DFT results

r²SCAN run on monoclinic LaAg9Zn3 in C2/m finished: n(Zn 3d) per atom summed over filled states = 10, Zn 3d-band center vs. EF (occupied states) = -7.62 eV
r²SCAN run on monoclinic LaO(OH) in P21/m finished: n(H 1s) per atom summed over filled states = 0.3, mean energy of the filled hydrogen 1s states measured from the valence band edge = -5.37 eV
r²SCAN+rVV10 run on triclinic C8H6N4 in P-1 finished: n(C 2p) per atom summed over filled states = 2.8, mean energy of the filled carbon 2p states measured from the valence band edge = -4.83 eV, n(H 1s) per atom summed over filled states = 0.7, mean energy of the filled hydrogen 1s states measured from the valence band edge = -5.60 eV, n(N 2p) per atom summed over filled states = 3.2, mean energy of the filled nitrogen 2p states measured from the valence band edge = -3.96 eV
r²SCAN+U run on monoclinic Na3Cr2MoO6 in C2/m finished: n(Cr 3d) per atom summed over filled states = 4.1, mean energy of the filled chromium 3d states measured from the valence band edge = -2.51 eV, n(Mo 4d) per atom summed over filled states = 4.1, mean energy of the filled molybdenum 4d states measured from the valence band edge = -2.71 eV, n(O 2p) per atom summed over filled states = 5.1, mean energy of the filled oxygen 2p states measured from the valence band edge = -3.66 eV
r²SCAN+U run on monoclinic Li2Mn(AsO4)(CO3) in P21/m finished: n(Mn 3d) per atom summed over filled states = 4.9, mean energy of the filled manganese 3d states measured from the valence band edge = -3.75 eV, n(C 2p) per atom summed over filled states = 1.4, mean energy of the filled carbon 2p states measured from the valence band edge = -6.46 eV, n(As 4s) per atom summed over filled states = 0.5, mean energy of the filled arsenic 4s states measured from the valence band edge = -9.66 eV
r²SCAN+rVV10 run on monoclinic Rb3KAu2Sb2 in Pm finished: n(Rb 4p) per atom summed over filled states = 6.0, mean energy of the filled rubidium 4p states measured from the valence band edge = -12.09 eV, n(K 3p) per atom summed over filled states = 6.0, mean energy of the filled potassium 3p states measured from the valence band edge = -14.86 eV, n(Au 5d) per atom summed over filled states = 9.8, mean energy of the filled gold 5d states measured from the valence band edge = -3.66 eV
r²SCAN+U run on monoclinic Co2Ta2O7 in C2/m finished: n(Co 3d) per atom summed over filled states = 7.1, mean energy of the filled cobalt 3d states measured from the valence band edge = -2.60 eV, n(Ta 5d) per atom summed over filled states = 2.4, mean energy of the filled tantalum 5d states measured from the valence band edge = -4.38 eV, n(O 2p) per atom summed over filled states = 5.0, mean energy of the filled oxygen 2p states measured from the valence band edge = -3.23 eV
r²SCAN+rVV10 run on monoclinic Cs6I3Cl2F in C2/m finished: n(F 2p) per atom summed over filled states = 5.9, mean energy of the filled fluorine 2p states measured from the valence band edge = -1.79 eV
r²SCAN run on monoclinic TiNbIn in C2/m finished: n(In 5p) per atom summed over filled states = 2.3, In 5p-band center vs. EF (occupied states) = -2.71 eV
r²SCAN+rVV10 run on C6H6AgNO3S in P21/c finished: n(Ag 4d) per atom summed over filled states = 9.9, mean energy of the filled silver 4d states measured from the valence band edge = -1.58 eV, n(C 2p) per atom summed over filled states = 2.9, mean energy of the filled carbon 2p states measured from the valence band edge = -5.11 eV, n(O 2p) per atom summed over filled states = 4.9, mean energy of the filled oxygen 2p states measured from the valence band edge = -4.06 eV
r²SCAN run on Y6PdSi2 in P-62m finished: n(Y 4d) per atom summed over filled states = 2.0, Y 4d-band center vs. EF (occupied states) = -1.54 eV, n(Pd 4d) per atom summed over filled states = 9.2, Pd 4d-band center vs. EF (occupied states) = -3.48 eV, n(Si 3p) per atom summed over filled states = 3.3, Si 3p-band center vs. EF (occupied states) = -1.94 eV
r²SCAN run on CeNiAs in P-6m2 finished: n(Ce 5d) per atom summed over filled states = 2.3, Ce 5d-band center vs. EF (occupied states) = -2.84 eV, n(Ce 4f) per atom summed over filled states = 1.2, Ce 4f-band center vs. EF (occupied states) = -0.58 eV, n(Ni 3d) per atom summed over filled states = 8.9, Ni 3d-band center vs. EF (occupied states) = -1.96 eV